First-principles data

Formula, Space group, Case, Theory, Remark, Result
CeTc4P2, Cmmm, -, r2SCAN, -, ⟨V_Bader⟩(Ce) 18.8 Å3; ⟨V_Bader⟩(Tc) 14.8 Å3; ⟨V_Bader⟩(P) 16.5 Å3
CuInZrSe3, Cmcm, -, r2SCAN, -, avg. Bader charge (Cu) 0.32 e; avg. Bader charge (In) 0.72 e; avg. Bader charge (Zr) 1.99 e; avg. Bader charge (Se) -1.01 e
Cu2ZnGa, Fm-3m, -, r2SCAN, -, theoretical VBM–CBM gap 0.00 eV
CsMnP, P4/nmm, at 600 K, r2SCAN+rVV10, -, median speed of heat-carrying phonons along the lowest-κ direction 0.89 km s⁻¹; median relaxation time of heat-carrying phonons along the lowest-κ direction 9.5 ps
C16H6S6, C2/c, -, r2SCAN+rVV10, -, formation enthalpy 0.16 eV/atom
TmMg (110) [Pm-3m] on Ga2Te5 (121) [I4/m], -, -, r2SCAN+rVV10, -, shortest interatomic distance across the interface 2.60 Å; interface dipole potential -1.08 eV
monoclinic Ga2O3, -, substitutional N impurity at the O site neighboring a Ga vacancy, HSE06, N_O–v_Ga(-4) may not be converged; N_O–v_Ga can rearrange into a lower defect, transition level (3-/4-) above Ev 3.56 eV; transition level (3-/4-) below Ec 0.63 eV
Nb5Ag, P4/mmm, -, PET-OMat-S (machine-learned potential), -, arithmetic mean of the Voigt and Reuss shear moduli 28.32 GPa; E_VRH 79.96 GPa; second-order elastic constant C11 206.7 GPa; second-order elastic constant C12 140.4 GPa; second-order elastic constant C13 122.8 GPa; second-order elastic constant C33 182.6 GPa
Ag2InAs, Pmm2, -, r2SCAN+rVV10, -, formation enthalpy -0.05 eV/atom
MgIn2Ga3, C2/c, -, r2SCAN, -, magnitude of the In quadrupole coupling constant 69.5 MHz; max. NQR freq. (In) 11.3 MHz
hexagonal GaTe, -, p-type carriers, r2SCAN + spin-orbit coupling, "The undoped crystal's own electrons and holes change the coefficient by 10 μV/K or more up to 10¹⁸ per cm³ at 600 K and up to 10¹⁹ at 900 K, and the second set's often at heavier doping and lower temperature too. Those values hang on the gap, and on giving electrons and holes the same relaxation time. r2SCAN usually makes a gap too narrow. HSE06 gives these bands a gap of 0.78 eV", maximum S²σ/τ at 300 K 3.1 ×10¹⁰ W/(m K² s); maximum S²σ/τ at 600 K 8.2 ×10¹⁰ W/(m K² s)
FeAuAl2, P4/mmm, -, r2SCAN, -, density of states at the Fermi level with spin-orbit coupling 0.24 per eV per atom
Ag2MgSnSe4, I-4, -, r2SCAN+rVV10, -, ΔE_hull 19 meV/atom; cohesive energy 3.37 eV/atom; theoretical density 5.19 g/cm3; heat of formation with spin-orbit effects included -0.561 eV/atom
CaCoF4, Cmmm, -, HSE06, -, maximum absolute local magnetic moment on Co (atomic-sphere integration) 2.65 Bohr magnetons
CuBSeS, Cc, Cu vacancy, HSE06, -, acceptor level (0/1-) above Ev 0.07 eV; acceptor level (0/1-) below Ec 2.31 eV
YPt4Au, F-43m, -, r2SCAN, -, SC gap 0.12 meV; London penetration depth λL 47 nm; superconducting coherence length 720 nm; Sommerfeld constant γ including the electron-phonon factor (1 + λ) 9.5 mJ/(K² mol of formula units); spin-summed Fermi-level DOS 0.43 per eV per atom; ħω_p 5.3 eV
BiTa3(PO4)6, R3, -, r2SCAN, -, EFG Vzz (Bi) 2.06 ×10²¹ V/m²; bismuth electric field gradient (EFG) asymmetry parameter 0.00; magnitude of the Bi quadrupole coupling constant 21.0 MHz; max. NQR freq. (Bi) 3.50 MHz
La2Nb25C27, I4/mmm, middle pair, PET-OMat-S (machine-learned potential), -, E_int of the pair (< 0 for attraction) 0.671 eV
TlNiAsO4, R-3, -, r2SCAN, -, bulk elastic modulus 53 GPa
amorphous SiO2, -, interstitial N, HSE06, this method failed its lab check; a learned potential made the glass; HSE06 spreads holes too much in silica, standard deviation of the (+1/0) charge transition level above the VBM across sites 0.09 eV; standard deviation of the (0/-1) charge transition level above the VBM across sites 0.52 eV; standard deviation of the (-1/-2) charge transition level above the VBM across sites 0.19 eV
MnTa2Te6, C2/m, -, r2SCAN+rVV10, -, avg. Bader charge (Mn) 0.83 e; avg. Bader charge (Ta) 1.19 e; avg. Bader charge (Te) -0.54 e
NaLi2Nb3N6, C2/m, -, r2SCAN shifted to the HSE06 gap, -, theoretical E_onset − Eg 0.30 eV; lowest photon energy with direct absorption coefficient α_dir ≥ 10 μm⁻¹ 2.29 eV; direct optical absorption coefficient α at λ = 589 nm 0.097 per μm; maximum theoretical PV efficiency for a 0.5-micrometer-thick absorber (direct absorption only) 16.3 %
Hf4AlP, I422, -, r2SCAN, -, theoretical density 11.38 g/cm3; energy above the convex hull of competing phases -16 meV/atom; density of states at the Fermi energy 0.34 per eV per atom
"amorphous SiAlYOxNy (Si:Al:Y = 54.5:40.5:5, O:N = 80:20)", -, -, r2SCAN, a learned potential made the glass, per-atom formation energy -2.599 eV/atom
Fe4Pt, I4/m, -, r2SCAN, -, iron 3d density of states at the Fermi energy per eV per iron atom 0.47; platinum 5d density of states at the Fermi energy per eV per platinum atom 0.31
Cu3Au-type Pt3Zn, -, -, r2SCAN, "metallic, and in good metals electrons carry most of the heat", electronic thermal conductivity LσT at 300 K (Wiedemann–Franz) 50 W m⁻¹ K⁻¹; Pugh's ductility index (B/G) 3.28; longitudinal sound velocity vL 4.26 km s⁻¹; vt 1.99 km s⁻¹; mean sound velocity vm 2.24 km s⁻¹; Debye temperature (ΘD) 271 K; κ_min 0.76 W m⁻¹ K⁻¹
GeSi2P4, P-1, -, r2SCAN+rVV10, -, net spin moment 0.00 μB/atom
MnCr2VO8, Cmmm, -, HSE06, -, theoretical single-spin-channel band gap 2.21 eV
Si replacing Al or Ga at the interface of AlAs grown on GaAs(001), -, 1.56×10¹⁴ per cm², HSE06, -, "ΔE (substituting for Ga in bulk GaAs, relative to the main interface site) 0.00 eV; relative energy E_rel at the gallium site in the 4th atomic plane of GaAs (main interface site as reference) 0.01 eV; energy change on moving the impurity from the main interface site to the Ga site in the second atomic layer of GaAs 0.00 eV; ΔE (substituting for Al in bulk AlAs, relative to the main interface site) 0.01 eV"
Co2Ni, C2/m, -, r2SCAN, -, cobalt 3d density of states at the Fermi energy per eV per cobalt atom 0.90; nickel 3d density of states at the Fermi energy per eV per nickel atom 0.71
Na5AtBr4, C2/m, -, r2SCAN+rVV10, -, CBM effective mass 0.30 m₀
PdIn, Pm-3m, -1.5% biaxial strain in the (111) plane, vdW-DF-cx, -, cell volume per atom 17.2 Å³/atom